Simulation summary

## hexagonal Al1 Fe1 Ga1 Ta6 (P-6)
PBEsol results
conventional cell volume: 147.3 Å³
number of formula units Z: 1
volume per atom: 16.37 Å³

## monoclinic H1 Li1 O2 Pb1 (Pc)
r²SCAN+rVV10 results
conventional cell volume: 138.6 Å³
number of formula units Z: 2
volume per atom: 13.86 Å³

## monoclinic B5 C1 Si1 (Cm)
r²SCANh results
conventional cell volume: 235.5 Å³
number of atoms in the cell: 28

## orthorhombic Fe1 Mg1 Pd6 (Cmcm)
r2SCAN results
conventional cell volume: 473.6 Å³
number of formula units Z: 4